Calculated properties

GaAlP2 (R3m) by r²SCAN -> net magnetisation 0.00 μB per formula unit
Na2OsF7 (P-1) by r²SCAN (remark: the magnetic order is undecided) -> total spin moment 1.0 μB per formula unit
Ca2SbN3 (C2/m) by r2SCAN+rVV10 -> magnetic moment 0.00 μB/formula unit
Rh2ZrO5 (P-1) by r²SCAN -> magnetic moment 0.00 μB per formula unit